Calculated properties

Compound	Symmetry	Method	Result
ScMnTlSe3	R3m	r2SCAN	volume of the conventional unit cell (hexagonal axes) 465.7 Å³; number of atoms in the cell 18
PdUSb2	P4/nmm	PET-OMat-S (machine-learned potential)	volume of the conventional unit cell 183.8 Å³; number of atoms in the cell 8
antiperovskite ZnCNi3	-	SCAN	volume of the conventional unit cell 51.49 Å³; number of formula units Z 1
RhSrNaF6	P312	HSE06	volume of the conventional unit cell 137.5 Å³; number of formula units Z 1